{"formula": "TiPt2In", "sg": "P4/mmm", "xc": "DFT (PBEsol)", "unit cell volume [Å³]": 65.83, "number of atoms in the cell": 4}
{"formula": "Li3TlI4", "sg": "Cmmm", "xc": "r2SCAN+D3(BJ)", "cell volume (Z = 2) [Å³]": 495.9}
{"formula": "LaMgPdZn2", "sg": "Imm2", "xc": "DFT (r2SCAN)", "conventional cell volume [Å³]": 205.9, "number of atoms in the cell": 10}
{"formula": "BaMgO2", "sg": "P3121", "xc": "CAM-B3LYP", "cell volume (Z = 3) [Å³]": 204.0, "volume per atom [Å³]": 17.00}
{"formula": "KRbAsOF5", "sg": "Imm2", "xc": "DFT (PBEsol)", "cell volume V (Z = 2) [Å³]": 298.5}
{"formula": "double perovskite Cs2NaInF6", "xc": "DFT (PBEsol)", "cell volume V [Å³]": 699.5, "number of atoms in the cell": 40, "volume per atom [Å³]": 17.49}
{"formula": "Au2MgZnAs2", "sg": "P-4m2", "xc": "GAM", "remark": "doubtful: it relaxed to a cell whose proportions differ from the given one's by over 8%", "unit-cell volume (6 atoms) [Å³]": 131.2}
{"formula": "Ni3S2", "sg": "P3221", "xc": "DFT (r2SCAN)", "unit cell volume [Å³]": 195.2, "number of formula units Z": 3, "volume per atom [Å³]": 13.01}
{"formula": "SbSiTe4", "sg": "P-1", "xc": "r2SCAN+rVV10", "unit cell volume [Å³]": 409.0, "number of atoms in the cell": 12}
{"formula": "BaCaNi2Si2", "sg": "P4mm", "xc": "hybrid DFT (HSE06)", "unit cell volume (6 atoms) [Å³]": 138.5}
{"formula": "TaMo3Tc4", "sg": "Im-3m", "xc": "DFT (PBEsol)", "unit cell volume (16 atoms) [Å³]": 239.4, "volume per atom [Å³]": 14.96}
{"formula": "Sb2Se2Te", "sg": "R-3m", "xc": "PBE+D3", "unit-cell volume (hexagonal axes) [Å³]": 430.1, "number of formula units Z": 3, "volume per atom [Å³]": 28.67}
{"formula": "Na2Y2B2TeO10", "sg": "P21/c", "xc": "r2SCAN+rVV10", "volume of the unit cell (34 atoms) [Å³]": 405.6, "volume per atom [Å³]": 11.93}
{"formula": "SnPtO4", "sg": "P2/m", "xc": "DFT (PBEsol)", "cell volume [Å³]": 68.83, "number of formula units Z": 1}
{"formula": "skutterudite CoP3", "xc": "vdW-DF-cx", "unit cell volume [Å³]": 451.5, "number of atoms in the cell": 32}
{"formula": "RuAl2", "sg": "I4/mmm", "xc": "DFT (r2SCAN)", "unit-cell volume [Å³]": 82.22, "number of formula units Z": 2}
{"formula": "Ca2Ag6Zn", "sg": "P-3m1", "xc": "DFT (r2SCAN)", "volume of the unit cell (Z = 1) [Å³]": 184.8}
{"formula": "orthorhombic PtSi", "sg": "Pnma", "xc": "PET-OMat-S (machine-learned potential)", "cell volume V [Å³]": 122.5, "number of formula units Z": 4}
{"formula": "Na2ZnGeO4", "sg": "Pc", "xc": "DFT (r2SCAN)", "cell volume V [Å³]": 211.7, "number of atoms in the cell": 16}
{"formula": "MgB12H9", "sg": "P1", "xc": "DFT (r2SCAN)", "volume of the conventional unit cell [Å³]": 521.4, "number of atoms in the cell": 44}
{"formula": "LiCuRh2Te4", "sg": "P-3m1", "xc": "DFT (r2SCAN)", "unit-cell volume (Z = 1) [Å³]": 168.8, "volume per atom [Å³]": 21.10}
{"formula": "K2FeGe3Se8", "sg": "P21", "xc": "LAK", "cell volume [Å³]": 1702, "number of atoms in the cell": 56}
{"formula": "Li2H2SeO5", "sg": "P21", "xc": "MACE-MPA-0 (machine-learned potential)", "cell volume V (Z = 2) [Å³]": 240.8, "volume per atom [Å³]": 12.04}
{"formula": "Al", "sg": "Fm-3m", "xc": "DFT (PBE)", "cell volume [Å³]": 66.05, "number of atoms in the cell": 4, "volume per atom [Å³]": 16.51}
{"formula": "ZnPbS2", "sg": "R-3m", "xc": "DFT (PBEsol)", "cell volume (hexagonal axes) [Å³]": 244.2, "number of atoms in the cell": 12}
{"formula": "As2S3", "sg": "P21/c", "xc": "HSE06+D3", "unit cell volume [Å³]": 435.4, "number of atoms in the cell": 20, "volume per atom [Å³]": 21.77}
{"formula": "stannite Cu2ZnGeSe4", "sg": "I-42m", "xc": "r2SCAN+rVV10", "volume of the unit cell (Z = 2) [Å³]": 343.5}
{"formula": "InGaO3 II", "xc": "SCAN", "unit cell volume [Å³]": 114.8, "number of atoms in the cell": 10}
{"formula": "CdHgBr4", "sg": "P-4m2", "xc": "PBE+D3", "volume of the conventional unit cell [Å³]": 203.2, "number of formula units Z": 1, "volume per atom [Å³]": 33.86}
{"formula": "Na", "sg": "Fm-3m", "xc": "EAM (force field)", "cell volume (4 atoms) [Å³]": 172.9}
{"formula": "LaNiSi", "sg": "I41md", "xc": "DFT (PBE)", "volume of the unit cell [Å³]": 246.1, "number of formula units Z": 4, "volume per atom [Å³]": 20.51}
{"formula": "PaI4Cl", "sg": "I4/m", "xc": "r2SCAN+rVV10", "cell volume [Å³]": 505.4, "number of formula units Z": 2}